Simulation summary

Compound & Symmetry & Functional & Result \\
\hline
HfZrSe6 & Pm & PBE+D3(BJ) & unit-cell volume 183.2 Å³; number of atoms in the cell 8 \\
HfAgAu$_{3}$ & Amm2 & DFT-r2SCAN & unit-cell volume 363.3 Å³; number of formula units Z 4; volume per atom 18.16 Å³ \\
LaNiP & P6$_{3}$/mmc & DFT-r2SCAN & unit-cell volume 114.8 Å³; number of atoms in the cell 6; volume per atom 19.14 Å³ \\
forsterite (Mg$_{2}$SiO$_{4}$) & - & DFT-HSE06 & unit-cell volume (28 atoms) 289.8 Å³; volume per atom 10.35 Å³ \\
LaB$_{12}$Si & P4/mmm & SevenNet-l3i5 (machine-learned potential) & unit-cell volume 144.0 Å³; number of atoms in the cell 14; volume per atom 10.29 Å³ \\
Pb$_{2}$SnO$_{6}$ & P4$_{2}$/mnm & DFT-HSE06 & unit-cell volume 237.8 Å³; number of formula units Z 2; volume per atom 13.21 Å³ \\
Sc6BN7 & C2/m & SevenNet-0 (machine-learned potential) & unit-cell volume 299.5 Å³; number of formula units Z 2 \\
Y$_{2}$C electride & R$\bar{3}$m & DFT-r2SCAN & unit-cell volume (hexagonal axes, Z = 3) 208.6 Å³ \\
CsRb(SCN)$_{2}$ & P1 & DFT-r2SCAN & unit-cell volume 207.7 Å³; number of formula units Z 1; volume per atom 25.96 Å³ \\
La$_{3}$Al$_{2}$Ga$_{2}$ & Immm & PET-MAD-S 1.6 (machine-learned potential) & unit-cell volume 372.3 Å³; number of atoms in the cell 14; volume per atom 26.59 Å³ \\
orthorhombic GdScO$_{3}$ & - & SevenNet-l3i5+D3(BJ) (machine-learned potential) & unit-cell volume 250.3 Å³; number of formula units Z 4 \\
Na3ScF6 & Fm-3m & SCAN & unit-cell volume (Z = 4) 562.8 Å³ \\
LuGeTe & P4/nmm & DFT (LDA) & unit-cell volume 134.4 Å³; number of formula units Z 2 \\
BaAg$_{6}$In$_{12}$ & R$\bar{3}$m & DFT-r2SCAN & unit-cell volume (hexagonal axes, Z = 3) 1404 Å³ \\
Pd$_{2}$CuSn & P$\bar{6}$m2 & PET-OMat-S (machine-learned potential) & unit-cell volume 73.32 Å³; number of formula units Z 1 \\
Ba$_{2}$Hf$_{2}$Se$_{3}$Te$_{3}$ & P$\bar{6}$m2 & SevenNet-l3i5 (machine-learned potential) & unit-cell volume 324.3 Å³; number of atoms in the cell 10 \\
Y$_{2}$ScInN$_{4}$ & R$\bar{3}$m & DFT-PBE & unit-cell volume (hexagonal axes) 323.7 Å³; number of formula units Z 3; volume per atom 13.49 Å³ \\
Mg$_{2}$CdZnSe$_{4}$ & Cm & PET-MAD-S 1.6 (machine-learned potential) & unit-cell volume 415.1 Å³; number of formula units Z 2 \\
CsCl-type ScRu & - & DFT-r2SCAN & unit-cell volume 32.74 Å³; number of formula units Z 1; volume per atom 16.37 Å³ \\
Rb$_{2}$HgSe$_{2}$ & I4/mmm & PET-OMat-S (machine-learned potential) & unit-cell volume (10 atoms) 442.3 Å³; volume per atom 44.23 Å³ \\
Ti & R$\bar{3}$m & GFN1-xTB (tight binding) & unit-cell volume (hexagonal axes) 164.2 Å³; number of atoms in the cell 9 \\
ScTiAu$_{2}$ & Pmma & SevenNet-l3i5 (machine-learned potential) & unit-cell volume (8 atoms) 148.5 Å³ \\
Ru$_{2}$RhPt & P3m1 & DFT-PBEsol & unit-cell volume 110.5 Å³; number of formula units Z 2 \\
HfMo2SiC4 & P3m1 & DFT-PBEsol & unit-cell volume (8 atoms) 101.7 Å³ \\
HfZrSe$_{4}$ & P2$_{1}$/m & PET-OMAD-S+D3(BJ) (machine-learned potential) & unit-cell volume 270.7 Å³; number of formula units Z 2; volume per atom 22.56 Å³ \\
PdSe & P4$_{2}$/mbc & revPBE & unit-cell volume 1006 Å³; number of atoms in the cell 48 \\
CdPtIn & F$\bar{4}$3m & DFT-HSE06 & unit-cell volume 262.8 Å³; number of atoms in the cell 12 \\
Ta$_{2}$Au & Fmmm & vdW-DF-cx & unit-cell volume (12 atoms) 208.2 Å³ \\
HgBe$_{2}$Te$_{3}$ & Imm2 & r2SCAN+rVV10 & unit-cell volume (Z = 2) 309.8 Å³ \\
TaI$_{3}$Br$_{2}$ & Pmmn & r2SCAN+D4 & unit-cell volume (12 atoms) 523.2 Å³ \\
Pb$_{3}$As$_{2}$ & R$\bar{3}$m & optB86b-vdW & unit-cell volume (hexagonal axes) 435.6 Å³; number of formula units Z 3 \\
KGeAsCl$_{2}$ & P$\bar{6}$m2 & DFT-PBE & unit-cell volume 151.4 Å³; number of formula units Z 1 \\